Formula & Space group & Functional & Result \\
\hline
InRaP & No. 62 & r²SCAN+rVV10 & PDOS(E$_F$) of radium 6d orbitals per eV per atom of Ra 0.021; PDOS(E$_F$) of indium 5s orbitals per eV per atom of In 0.018; PDOS(E$_F$) of indium 5p orbitals per eV per atom of In 0.032; PDOS(E$_F$) of phosphorus 3p orbitals per eV per atom of P 0.018 \\
AlWTaTi & No. 216 & DFT-LDA & atomic volume 16 A^3/atom \\
K$_2$AgCr$_2$O$_8$·2H$_2$O & No. 2 & r2SCAN meta-GGA & energy above the convex hull 9 meV atom⁻¹; cohesion energy 4.12 eV/atom; mass density 3.09 g/cm3 \\
PuBa$_2$CsO$_6$ & No. 14 & r2SCAN meta-GGA & electron effective mass 17.00 m_e \\